1. Sc2InS (R3m): mBEEF unit cell volume (hexagonal axes, Z = 3) 253.9 Å³, volume per atom 21.16 Å³
2. RuVP2 (Pmc21): DFT-r2SCAN unit cell volume (8 atoms) 107.6 Å³
3. GaIn2AlAs4 (P-42m): MS2 volume of the unit cell 203.2 Å³, number of formula units Z 1
4. Ni4SiAs (Pmn21): DFT-r2SCAN unit cell volume (12 atoms) 140.4 Å³
5. AgLaBaSeS2 (Cmcm): r2SCAN+rVV10 conventional cell volume 653.5 Å³, number of atoms in the cell 24
6. GaBeKCl4 (P21/m): r2SCAN+rVV10 conventional cell volume 344.1 Å³, number of formula units Z 2
7. InPd6Po2 (I4mm): DFT-r2SCAN unit-cell volume 353.9 Å³, number of atoms in the cell 18
8. AlGaZn3 (P63mc): DFT-r2SCAN volume of the conventional unit cell (10 atoms) 153.1 Å³
9. CdAg2Si2P4 (I-4): r2SCAN+rVV10 cell volume V (18 atoms) 365.8 Å³
10. Sc4La4PSe10Br (P1): DFT-r2SCAN conventional cell volume (40 atoms) 1040 Å³
11. SnKS2 (R-3m): DFT-PBE unit cell volume (hexagonal axes) 319.5 Å³, number of atoms in the cell 12
12. SnZrBa2O6 (P4/mmm): DFT (LDA) unit-cell volume 139.0 Å³, number of atoms in the cell 10
13. Li2BaSrSb2 (P-3m1): DFT-r2SCAN conventional cell volume 180.3 Å³, number of atoms in the cell 6
14. PtCo4Fe (F-43m): DFT-HSE06 volume of the unit cell 306.0 Å³, number of atoms in the cell 24
15. iron thiogallate (I-4): DFT-r2SCAN unit cell volume (14 atoms) 296.5 Å³, volume per atom 21.18 Å³
16. SnCuSr (P63/mmc): BEEF-vdW cell volume V (6 atoms) 170.1 Å³
17. InGa6Sb7 (R3m): DFT-PBE unit-cell volume (hexagonal axes, 42 atoms) 1299 Å³
18. weberite-type La3TaO7 (Cmcm): MACE-MPA-0 (machine-learned potential) unit-cell volume (Z = 4) 670.3 Å³
19. Cs2SrTe2O8 (R-3m): SevenNet-l3i5 (machine-learned potential) unit cell volume (hexagonal axes) 809.0 Å³, number of atoms in the cell 39
20. Ni12PdSn3 (P4/mmm): MACE-MPA-0 (machine-learned potential) volume of the conventional unit cell 203.4 Å³, number of formula units Z 1
21. beta-cesium chromium trichloride: MACE-MPA-0 (machine-learned potential) (remark: not the ground state) unit cell volume (Z = 4) 602.4 Å³
22. Rb2PdTeSe (Imm2): DFT-PBEsol volume of the unit cell 314.7 Å³, number of atoms in the cell 10, volume per atom 31.47 Å³
23. Cd2PbRb2Te4 (C2/m): DFT-HSE06 unit-cell volume 679.3 Å³, number of formula units Z 2
24. TlHCl2 (I4/mcm): r2SCAN+rVV10 unit cell volume (16 atoms) 378.7 Å³, volume per atom 23.67 Å³